DFT results

1. Sc5Pt [C2/m, no. 12]: r2SCAN magnetisation 0.10 T, spin polarisation at Fermi level 37 %
2. iron-niobium amorphous alloy (82 at.% Fe and 18 at.% Nb): r2SCAN (remark: a learned potential made the glass) harmonic heat capacity (500 K) 0.388 J/(g K), harmonic heat capacity (600 K) 0.391 J/(g K)